When a random solid solution of (BaxCa1−x)2CuO3 (x = 0.1) (Immm) is calculated with DFT-r2SCAN, the mixing energy is 27.5 meV/atom, the interaction parameter is 0.918 eV per shared site, the net spin moment is 0.00 μB/atom, the density is 4.53 g/cm³ and the volume above Vegard's law is 0.6 %.

When a random solid solution of Zr(O1−xSx)2 (x = 0.25) (P2_1/c) is calculated with DFT-r2SCAN (remark: The cell didn't keep the structure that is given, since its atoms moved up to 1.5 Å from their sites, so its values are those of a distorted form), the mixing energy is 166.5 meV/atom, the interaction parameter is 1.332 eV per shared site, the density is 5.06 g/cm³ and the volume above Vegard's law is 4.6 %.

When a random solid solution of MoxNb1−xSe2 (x = 0.75) (P6_3/mmc) is calculated with r2SCAN+rVV10, the mixing energy is 8.3 meV/atom, the interaction parameter is 0.132 eV per shared site, the net spin moment is 0.00 μB/atom, the density is 6.70 g/cm³ and the volume above Vegard's law is -1.0 %.

When a random alloy of Sc0.233Ca0.767Si (Cmcm) is calculated with DFT-r2SCAN, the mixing energy is 61.7 meV/atom, the interaction parameter is 0.690 eV per shared site, the density is 2.59 g/cm³ and the volume above Vegard's law is -0.6 %.

We ran r2SCAN+U on a random alloy of Mo0.25Rh0.75O2 (P42/mnm) and found that its mixing energy is -24.0 meV/atom, its interaction parameter is -0.384 eV per shared site, its net spin moment is 0.21 μB/atom, its density is 6.93 g/cm³ and its volume above Vegard's law is -0.4 %.

We ran r2SCAN+rVV10 on a random alloy of Bi2Ge0.25Mn0.75Te4 (R-3m) and found that its mixing energy is -0.9 meV/atom, its interaction parameter is -0.035 eV per shared site and its density is 7.31 g/cm³.

When a random alloy of Ca0.125Sr0.875SnO3 (Pnma) is calculated with DFT-r2SCAN, the mixing energy is 4.7 meV/atom, the interaction parameter is 0.216 eV per shared site, the density is 6.27 g/cm³ and the volume above Vegard's law is 0.1 %.

We ran r2SCAN+rVV10 on a random solid solution of InxAl1−xSb (x = 0.111) (F-43m) and found that its mixing energy is 2.4 meV/atom, its interaction parameter is 0.048 eV per shared site, its density is 4.43 g/cm³ and its volume above Vegard's law is -0.2 %.

We ran r2SCAN+rVV10 on a random solid solution of Ge(Se1−xSx)2 (x = 0.75) (Fdd2) and found that its mixing energy is 2.8 meV/atom, its interaction parameter is 0.022 eV per shared site, its density is 3.37 g/cm³ and its volume above Vegard's law is 0.0 %.

We ran r2SCAN+rVV10 on a random solid solution of CdxFe1−xSe (x = 0.75) (P6_3mc) and found that its mixing energy is 13.6 meV/atom, its interaction parameter is 0.145 eV per shared site and its density is 5.49 g/cm³.

When a random alloy of CuIn0.75B0.25Se2 (I-42d) is calculated with DFT-r2SCAN, the mixing energy is 34.5 meV/atom, the interaction parameter is 0.736 eV per shared site, the density is 5.74 g/cm³ and the volume above Vegard's law is -0.1 %.

When a random solid solution of ZnxSn1−xO (x = 0.933) (P6_3mc) is calculated with DFT-r2SCAN (remark: The cell didn't keep the structure that is given, since its atoms moved up to 1.1 Å from their sites, so its values are those of a distorted form; The semilocal gap was 0.29 eV narrower at other k-points than at the end members' valleys, so the gap is too wide by about that), the mixing energy is 9.3 meV/atom, the interaction parameter is 0.299 eV per shared site, the density is 5.82 g/cm³ and the volume above Vegard's law is -1.3 %.